Calculated properties

## Ga3P2As (I-4m2)
PET-OMAD-S (machine-learned potential) results
unit-cell volume: 251.2 Å³
number of atoms in the cell: 12
volume per atom: 20.94 Å³

## D019 Fe3Sn (P63/mmc)
PET-OMat-S (machine-learned potential) results
volume of the unit cell (Z = 2): 111.2 Å³

## orthorhombic MnDySi (Pnma, no. 62)
DFT (r2SCAN) results
volume of the conventional unit cell: 227.6 Å³
number of formula units Z: 4

## hexagonal PbTi3 (P63/mmc, no. 194)
SevenNet-0 (machine-learned potential) results
cell volume: 150.1 Å³
number of formula units Z: 2

## wurtzite LiCl
r2SCAN+rVV10 results
conventional cell volume: 80.32 Å³
number of atoms in the cell: 4
volume per atom: 20.08 Å³

## cubic AlIn3P4 (P-43m, no. 215)
r2SCANh results
cell volume (8 atoms): 193.0 Å³
volume per atom: 24.13 Å³

## orthorhombic VWNbC3 (Amm2, no. 38)
PET-MAD-S 1.6 (machine-learned potential) results
volume of the conventional unit cell: 125.8 Å³
number of formula units Z: 2

## monoclinic W2NbVC2 (Pm, no. 6)
SevenNet-0 (machine-learned potential) results
conventional cell volume (Z = 1): 76.02 Å³